Simulation summary

We ran r2SCAN on Ca1 Ni2 Rh3 (space group P6/mmm) and found that its Ni–Rh nearest-neighbor distance is 2.49 angstrom and its Ca–Ni nearest-neighbor distance is 3.00 angstrom.
When C$_{10}$H$_{17}$NO$_{3}$ (space group P2$_{1}$) is calculated with r2SCAN+rVV10, the C–H nearest-neighbor distance is 1.09 angstrom, the C–O nearest-neighbor distance is 1.23 angstrom and the C–N nearest-neighbor distance is 1.35 angstrom.
When Cu1 F6 Mg1 Na2 (space group P2$_{1}$/c) is calculated with r2SCAN+U, the Cu–F nearest-neighbor distance is 1.90 angstrom, the Mg–F nearest-neighbor distance is 1.96 angstrom and the Na–F nearest-neighbor distance is 2.28 angstrom.
We ran r2SCAN on KMgBO3 (space group P213) and found that its B–O nearest-neighbor distance is 1.37 angstrom, its Mg–O nearest-neighbor distance is 2.10 angstrom and its K–O nearest-neighbor distance is 2.75 angstrom.
When MnPt6Zn (space group P4/mmm) is calculated with r2SCAN, the distance between nearest platinum atoms is 2.75 angstrom, the Pt–Zn nearest-neighbor distance is 2.75 angstrom and the Mn–Pt nearest-neighbor distance is 2.76 angstrom.
When Sc6Ir7Al16 (space group Fm-3m) is calculated with r2SCAN, the Ir–Al nearest-neighbor distance is 2.51 angstrom and the Sc–Al nearest-neighbor distance is 2.95 angstrom.
When Sc8As4Se3 (space group C2/m) is calculated with r2SCAN, the Sc–As nearest-neighbor distance is 2.65 angstrom and the Sc–Se nearest-neighbor distance is 2.71 angstrom.
When Ir2 Nb1 Rh6 (space group C2/m) is calculated with r2SCAN, the Rh–Ir nearest-neighbor distance is 2.66 angstrom, the Nb–Rh nearest-neighbor distance is 2.68 angstrom and the distance between nearest rhodium atoms is 2.68 angstrom.
We ran r2SCAN on Ga5 Ru6 V1 (space group Immm) and found that its Ru–Ga nearest-neighbor distance is 2.55 angstrom and its V–Ru nearest-neighbor distance is 2.59 angstrom.
We ran r2SCAN on LiEu4B3N6 (space group Im-3m) and found that its B–N nearest-neighbor distance is 1.35 angstrom, its Li–N nearest-neighbor distance is 2.32 angstrom and its Eu–N nearest-neighbor distance is 2.63 angstrom.
When La2 Pd2 Sn1 (space group Immm) is calculated with r2SCAN, the distance between nearest palladium atoms is 2.73 angstrom, the Pd–Sn nearest-neighbor distance is 2.88 angstrom and the La–Pd nearest-neighbor distance is 3.02 angstrom.
We ran r2SCAN on TiAl3-type Pd3In (space group I4/mmm) and found that its Pd–In nearest-neighbor distance is 2.79 angstrom and its distance between nearest palladium atoms is 2.79 angstrom.
When Al1 Hf1 Sc14 (space group Amm2) is calculated with r2SCAN, the Sc–Al nearest-neighbor distance is 2.93 angstrom, the distance between nearest scandium atoms is 3.11 angstrom and the Sc–Hf nearest-neighbor distance is 3.13 angstrom.
When Ca1 Ni9 Si3 (space group C2/m) is calculated with r2SCAN, the Ni–Si nearest-neighbor distance is 2.31 angstrom and the Ca–Ni nearest-neighbor distance is 2.81 angstrom.
We ran r2SCAN on B3 Ba3 F5 O9 Sr4 (space group P6$_{3}$mc) and found that its B–O nearest-neighbor distance is 1.38 angstrom, its Sr–F nearest-neighbor distance is 2.40 angstrom, its Ba–O nearest-neighbor distance is 2.69 angstrom and its Ba–F nearest-neighbor distance is 2.71 angstrom.
We ran r2SCAN+rVV10 on I12 Ru1 Tb7 (space group R$\bar{3}$) and found that its Tb–Ru nearest-neighbor distance is 2.67 angstrom and its Tb–I nearest-neighbor distance is 3.04 angstrom.
We ran r2SCAN+rVV10 on Ag1 At2 Tl1 (space group I4/mcm) and found that its Ag–At nearest-neighbor distance is 2.95 angstrom and its Tl–At nearest-neighbor distance is 3.66 angstrom.
When Ti9ZnIn2 (space group P4/mmm) is calculated with r2SCAN, the distance between nearest titanium atoms is 2.85 angstrom, the Ti–Zn nearest-neighbor distance is 2.85 angstrom and the Ti–In nearest-neighbor distance is 2.95 angstrom.
When As2 In3 Li1 Se2 (space group P$\bar{4}$m2) is calculated with r2SCAN+rVV10, the Li–Se nearest-neighbor distance is 2.53 angstrom and the In–As nearest-neighbor distance is 2.62 angstrom.
We ran r2SCAN on Fe11Si5 (space group Pm-3m) and found that its Fe–Si nearest-neighbor distance is 2.37 angstrom and its distance between nearest iron atoms is 2.41 angstrom.
We ran r2SCAN+rVV10 on Br2 Na1 Tl1 (space group R$\bar{3}$m) and found that its Na–Br nearest-neighbor distance is 2.98 angstrom and its Tl–Br nearest-neighbor distance is 3.29 angstrom.
We ran r2SCAN on Ru4 Sc1 Y1 (space group F$\bar{4}$3m) and found that its distance between nearest ruthenium atoms is 2.61 angstrom, its Sc–Ru nearest-neighbor distance is 3.07 angstrom and its Y–Ru nearest-neighbor distance is 3.07 angstrom.
When Br5 Pa1 Pu1 (space group P2$_{1}$/m) is calculated with r2SCAN+rVV10, the Pa–Br nearest-neighbor distance is 2.93 angstrom and the Pu–Br nearest-neighbor distance is 2.98 angstrom.
When Y5Co2Ga (space group I4/mcm) is calculated with r2SCAN, the distance between nearest cobalt atoms is 2.24 angstrom, the Y–Co nearest-neighbor distance is 2.89 angstrom and the Y–Ga nearest-neighbor distance is 3.16 angstrom.
We ran r2SCAN on Si2 Zr1 (space group Cmmm) and found that its distance between nearest silicon atoms is 2.39 angstrom and its Zr–Si nearest-neighbor distance is 2.71 angstrom.
When Sc1 Se3 Zr1 (space group P$\bar{6}$c2) is calculated with r2SCAN, the Sc–Se nearest-neighbor distance is 2.71 angstrom and the Zr–Se nearest-neighbor distance is 2.73 angstrom.
When Ba2MgSn6 (space group P-3m1) is calculated with r2SCAN, the distance between nearest tin atoms is 3.01 angstrom, the Mg–Sn nearest-neighbor distance is 3.08 angstrom and the Ba–Sn nearest-neighbor distance is 3.67 angstrom.
We ran r2SCAN on Au7 Ge4 Sr3 (space group Imm2) and found that its Au–Ge nearest-neighbor distance is 2.59 angstrom, its distance between nearest germanium atoms is 2.66 angstrom, its distance between nearest gold atoms is 2.80 angstrom, its Sr–Au nearest-neighbor distance is 3.12 angstrom and its Sr–Ge nearest-neighbor distance is 3.21 angstrom.
We ran r2SCAN on Gd2Mn2O5S2 (space group I4/mmm) and found that its Mn–O nearest-neighbor distance is 1.72 angstrom, its Gd–O nearest-neighbor distance is 2.38 angstrom and its Mn–S nearest-neighbor distance is 2.71 angstrom.
We ran r2SCAN+U+rVV10 on Co1 Mn1 O4 (space group P2/m) and found that its Co–O nearest-neighbor distance is 1.87 angstrom and its Mn–O nearest-neighbor distance is 1.90 angstrom.
When Th$_{4}$CmO$_{10}$ (space group I4/mmm) is calculated with r2SCAN, the minimum Cm–O interatomic distance is 2.38 angstrom and the Th–O nearest-neighbor distance is 2.41 angstrom.
When F4 Fe1 Mn1 (space group P2$_{1}$/c) is calculated with r2SCAN+U, the Fe–F nearest-neighbor distance is 2.01 angstrom and the Mn–F nearest-neighbor distance is 2.09 angstrom.